- potassium beryllium phosphate (KBePO<sub>4</sub>) (Pna2<sub>1</sub>, no. 33): HSE06 hybrid DFT clamped-ion dielectric permittivity ε(∞) 2.36, refractive index (RI) 1.54, birefringence magnitude 0.006, below-gap reflectance 0.045, optical polarizability 6.51 Å³ per formula unit
- TiNiSi<sub>4</sub> (P4/mmm, no. 123), -1.6% (100) biaxial strain: r2SCAN meta-GGA room-temperature resistivity 16 micro-ohm cm
- Y<sub>3</sub>Co<sub>3</sub>Si<sub>7</sub> (Amm2, no. 38): r2SCAN meta-GGA stiffness matrix element C<sub>44</sub> 64.4 GPa, stiffness matrix element C<sub>55</sub> 57.2 GPa, stiffness matrix element C<sub>66</sub> 63.1 GPa
- Rb3CaNb4(PO4)8 (P1): DFT (PBEsol) (remark: the magnetic order is undecided) largest atomic magnetic moment 0.15 μB, magnetization 0.02 T, spin polarization ratio at the Fermi energy (absolute value) 93 %
- PdCuZnAl (P4mm): r2SCAN meta-GGA average Pd Bader charge -1.30 e, average Cu Bader charge -0.72 e, average Zn Bader charge 0.27 e, average Al Bader charge 1.75 e
- C<sub>13</sub>H<sub>14</sub>Cl<sub>2</sub>SiZr (P-1, no. 2): r2SCAN+rVV10 m<sub>h</sub>* (∥ b) 1.0 m_0
- FeSi4P4 (P1): r2SCAN meta-GGA (remark: signs depend on the cell's orientation) electro-optic coefficient r<sub>22</sub> 0.87 pm/V, electro-optic coefficient r<sub>11</sub> 0.67 pm/V, electro-optic coefficient r<sub>12</sub> 0.54 pm/V, electro-optic coefficient r<sub>32</sub> 0.49 pm/V, electro-optic coefficient r<sub>33</sub> 0.41 pm/V, electro-optic coefficient r<sub>23</sub> 0.28 pm/V
- Sc2O2Te (P-3m1), (0001) surface: r2SCAN meta-GGA work function Φ 4.9 eV
- ZrTi<sub>2</sub>Ni<sub>3</sub>PdAs<sub>4</sub> (Pm, no. 6): r2SCAN meta-GGA atomic volume 16 Å³ per atom
- C<sub>10</sub>H<sub>12</sub>F<sub>6</sub>O<sub>6</sub> (P2<sub>1</sub>/c, no. 14): r2SCAN+rVV10 E above hull 234 meV atom⁻¹, cohesion energy 4.60 eV/atom, mass density 1.86 g/cm³
- MgRhSn<sub>2</sub> (Cmcm, no. 63): r2SCAN meta-GGA average Mg Bader charge 1.56 e, average Rh Bader charge -1.52 e, average Sn Bader charge -0.02 e
- TiCr<sub>2</sub>CN<sub>2</sub> (P3m1, no. 156): PET-OMat-S (machine-learned potential) stiffness matrix element C44 200.3 GPa, Hill-averaged Poisson ratio 0.229, longitudinal wave velocity of the polycrystalline aggregate 10.04 km s⁻¹, transverse elastic wave velocity in the polycrystal 5.949 km s⁻¹, θ<sub>D</sub>^el 956.6 K